Calculated properties

C13H9ClN2O2S in P-1, No. 2 / r2SCAN+rVV10 / hull distance 291 meV per atom / cohesive energy per atom 5.15 eV atom⁻¹ / calculated density 1.66 g/cm^3
DyMoO4F in P21/c / r2SCAN (remark: 4f levels left out) / hull distance 0.0 meV per atom / calculated density 5.82 g/cm^3
NdP3O9·3H2O in P-6, No. 174 / r2SCAN (remark: 4f levels left out) / hull distance 32 meV per atom / calculated density 3.08 g/cm^3
SrYGaS4 in P2_1/m, No. 11 / r2SCAN / hull distance 83 meV per atom / cohesive energy per atom 4.78 eV atom⁻¹ / calculated density 3.74 g/cm^3
Rb2LiCoBr6 in P-3m1, No. 164 / r2SCAN+U+rVV10 / hull distance 66 meV per atom / calculated density 4.13 g/cm^3
In4CrCl6 in P4/mnc, No. 128 / r2SCAN+U+rVV10 / hull distance 17 meV per atom / calculated density 4.07 g/cm^3
CaYInCl6 in P-31c / r2SCAN+rVV10 / hull distance 33 meV per atom / cohesive energy per atom 4.24 eV atom⁻¹ / calculated density 2.73 g/cm^3
LiWSb2O8 in Cmmm / r2SCAN+U / hull distance 91 meV per atom / calculated density 6.89 g/cm^3
C10H17N3PbS2 in P-1 / r2SCAN+rVV10 / hull distance 140 meV per atom / cohesive energy per atom 4.39 eV atom⁻¹ / calculated density 2.34 g/cm^3 / E_form (SOC) -0.121 eV atom⁻¹
PdV4S8 in I-4m2 / r2SCAN / hull distance 61 meV per atom / cohesive energy per atom 4.55 eV atom⁻¹ / calculated density 4.10 g/cm^3
GdErO2Br2 in P4mm, No. 99 / r2SCAN+rVV10 (remark: 4f levels left out) / hull distance 5 meV per atom / calculated density 7.14 g/cm^3 / total magnetization excluding the 4f moments of erbium 0.00 μB per formula unit
BeTe in F-43m / r2SCAN / hull distance 0.0 meV per atom / cohesive energy per atom 3.50 eV atom⁻¹ / calculated density 5.01 g/cm^3 / E_form (SOC) -0.454 eV atom⁻¹; vs lab value: cohesive energy 661 kJ/mol (heats of formation), density 5.09 g/cm³ (zincblende, calculated density)
Nd2OSeF2 in P6_3/m, No. 176 / r2SCAN (remark: 4f levels left out) / hull distance 0.0 meV per atom / calculated density 6.52 g/cm^3
YAg(CO3)2 in C2/c / r2SCAN / hull distance 9 meV per atom / cohesive energy per atom 5.87 eV atom⁻¹ / calculated density 4.28 g/cm^3
BaSi2-type SrGe2 / r2SCAN / hull distance 16 meV per atom / cohesive energy per atom 3.74 eV atom⁻¹ / calculated density 4.76 g/cm^3
Au2(Se6)(AsF6)2 in P-1 / r2SCAN+rVV10 / hull distance 0.0 meV per atom / cohesive energy per atom 3.35 eV atom⁻¹ / calculated density 5.57 g/cm^3 / E_form (SOC) -1.497 eV atom⁻¹